VCo3 (space group P6_3/mmc, #194) (-3% (10-10) biaxial strain) was studied in PBEsol, where its density of states within about 0.4 eV of the Fermi level equals 0.962 states/eV per atom, its energy relative to the unstrained cell equals 36.41 meV/atom and its mean in-plane stress, positive in tension equals -19.58 GPa. Zn2TaMoO6 (space group P2_1/m, #11) was studied in r2SCAN+U, where its volume equals 11 Å³/atom. SrMg2NiF8 (space group Cmmm, #65) was studied in r2SCAN+U, where its shear modulus equals 35.2 GPa, its Young's modulus equals 93.8 GPa, its Poisson ratio equals 0.33, its density equals 3.74 g/cm³, its hydrostatic bulk modulus equals 92.4 GPa and its universal anisotropy index equals 3.3. Sc2Be6C4O (space group R-3m, #166) was studied in HSE06, where its calculated band gap equals 1.0 eV.